Simulation summary

r²SCAN run on La5MnPb3 [Pbcm, No. 57] finished: electrons per atom (filled shells, La 5d) = 2.2, band centre from the Fermi level (filled shells, La 5d) = -1.41 eV, electrons per atom (filled shells, La 4f) = 0.1, band centre from the Fermi level (filled shells, La 4f) = -1.01 eV, electrons per atom (filled shells, Mn 3d) = 5.4, band centre from the Fermi level (filled shells, Mn 3d) = -3.74 eV
r²SCAN+rVV10 shifted to the HSE06 gap run on RuBrCl3 [C2/m, No. 12] finished: theoretical onset above band gap = 0.15 eV, onset of direct absorption at 10 per μm = 2.52 eV, direct absorption at 589 nm = 1.6 per μm, efficiency of an ideal solar cell 0.5 μm thick by direct absorption = 18.4 %
RS-DDH+SOC run on CdZn5O6 [C222, No. 21], lattice fixed to that of MgZn5O6 finished: theoretical band gap = 2.41 eV
r²SCAN run on TbPtAl [Pnma] finished: resistivity times mean free path along worst axis = 25.6 ×10⁻¹⁶ Ω m²
r²SCAN run on Ni9InGa2 [P4/mmm, No. 123] finished: electrons per atom (filled shells, Ga 4s) = 1.3, band centre from the Fermi level (filled shells, Ga 4s) = -7.42 eV, electrons per atom (filled shells, Ga 4p) = 2.5, band centre from the Fermi level (filled shells, Ga 4p) = -4.33 eV
r²SCAN+rVV10 run on BaLaAgSe2S [Cmcm], at 600 K finished: lattice thermal conductivity (a) = 1.3 W/(m K), lattice thermal conductivity (b) = 0.70 W/(m K), lattice thermal conductivity (c) = 0.96 W/(m K)
r²SCAN+rVV10 run on MgSiS3 [P2_1/m, No. 11] finished: mean Bader basin volume (Mg) = 5.7 Å³, mean Bader basin volume (Si) = 6.1 Å³, mean Bader basin volume (S) = 31.7 Å³
HSE06 run on BaEuZr2O6 [P4/mmm, No. 123] finished: theoretical least direct gap = 2.40 eV
r²SCAN+rVV10 with HSE06 band edges run on Ir3Si (001) [I4/mcm] contact to TiO2 (112) [I4_1/amd] (remark: this method failed a lab check: a barrier's change between two metals on one substrate) finished: electron barrier = 0.28 eV, hole barrier = 3.32 eV
r²SCAN run on Ca2Ru3B5 [C2, No. 5] finished: nearest neighbours (B–B) = 1.65 Å, nearest neighbours (Ru–B) = 1.92 Å, nearest neighbours (Ca–B) = 2.70 Å
DD-RSH-CAM run on CdSiAsP [I2_12_12_1, No. 24], P vacancy (remark: further charges may be stable) finished: transition level above valence band (-1/-2) = 1.70 eV, transition level below conduction band (-1/-2) = 0.15 eV
HSE06 run on Zr2MoRh [Fm-3m] finished: lowest optical phonon at the zone centre (negative if imaginary) = 172.2 cm⁻¹
r²SCAN run on Ca3Pd2Sn3 [C2/m, No. 12] finished: interband ε2 (0.5 eV) = 48, interband ε2 (0.75 eV) = 45, interband ε2 (1 eV) = 40, interband ε2 (1.25 eV) = 24, interband ε2 (1.5 eV) = 17, interband ε2 (2 eV) = 12
r²SCAN shifted to the HSE06 gap run on K2Ag2PuS4 [C2/m, No. 12] finished: refractive index at long wavelengths = 2.51, electronic permittivity = 6.30, refractive index at 589 nm = 2.15, birefringence at long wavelengths = 0.445, birefringence at 589 nm = 0.481, onset of direct absorption at 1 per μm = 1.45 eV
r²SCAN+D4 run on ordered GaSe0.5S0.5 [Pnma, No. 62] finished: barrier to sliding = 1.29 meV/Å²
r²SCAN run on MnRu [Pm-3m, No. 221] finished: bulk modulus = 206 GPa
r²SCAN with HSE06 band edges run on cubic BaSnO3 [Pm-3m], Sn vacancy, in the growth that favours it most finished: formation energy with Fermi level at valence band top (charge -3) = 11.07 eV, formation energy with Fermi level at valence band top (charge -4) = 12.69 eV
r²SCAN run on SrZnAsO [P-3m1, No. 164] finished: bulk modulus = 73 GPa
r²SCAN run on Mn2IrCo2PdGa2 [Pmmm, No. 47] finished: density = 10.52 g/cm³, mean distance to the nearest neighbour = 2.562 Å
HSEsol run on Zr3Mn3Ge2Si [P-62m, No. 189], (10-10)-oriented surface, thickness t = 5.7 Å finished: theoretical band gap = 0.00 eV
r²SCAN run on Tb4N2Se3 [C2/m, No. 12], for T = 300 K finished: median free path (heat carriers) = 35 nm, median speed (heat carriers) = 2.1 km/s, median lifetime (heat carriers) = 16 ps
HSE06 run on Nb3SBr7 [P3m1, No. 156], O substitutional on Br, 3d position, fractional coordinates 0.83, 0.17, 0.73 finished: transition level above valence band (+1/0) = 0.36 eV, transition level below conduction band (+1/0) = 1.24 eV, transition level above valence band (0/-1) = 1.25 eV, transition level below conduction band (0/-1) = 0.35 eV
r²SCAN run on LaMg2Al2 [I4/mmm, No. 139] finished: colour CIELAB (L*) = 81, colour CIELAB (a*) = 2, colour CIELAB (b*) = -2, colour CIELAB (C*) = 2
r²SCAN run on ordered HfGa0.5Al1.5 [R-3m, No. 166] finished: energy of formation = -0.51 eV/atom
r²SCAN run on ordered In0.5Al0.5P [P-4m2, No. 115] finished: energy above hull = 14 meV/atom, cohesive energy = 3.74 eV/atom, density = 3.68 g/cm³
LDA run on Sc4GeO8 [C2/m, No. 12], (1 0 0)-oriented surface, thickness t = 5.0 Å finished: surface electron affinity = 3.74 eV
r²SCAN run on Sc3CuSi3 [C2/m, No. 12] finished: permittivity at 633 nm (ε1) = 7.9, permittivity at 633 nm (ε2) = 17
r²SCAN run on LuMoO4Cl [P-1, No. 2], for T = 600 K finished: median free path (heat carriers) = 9.2 nm, median speed (heat carriers) = 2.4 km/s, median lifetime (heat carriers) = 3.4 ps
r²SCAN+rVV10 run on LaZn3Sb3 [P6_3/mmc, No. 194] finished: electron density of states mass = 1.5 m_e, effective density of conduction states at 300 K = 4.6e+19 per cm³, distance to the next conduction band = 0.00 eV, hole mass = 0.37 m_e, hole density of states mass = 0.60 m_e, effective density of valence states at 300 K = 1.2e+19 per cm³
r²SCAN+rVV10 run on film of Tl (0001) on Sb2O3 (100) (remark: this method failed a lab check: a work of adhesion's change between two substrates) finished: work of separation = 0.230 J/m², work of adhesion (at most twice the metal's surface energy) = 0.226 J/m², contact angle = 121 degrees
r²SCAN run on Fe2Au6Li [C2/m, No. 12] finished: net moment = 0.78 μB/atom
PBEsol run on Ba2Sr3Pd [Immm, No. 71] finished: lowest optical phonon at the zone centre (negative if imaginary) = 29.90 cm⁻¹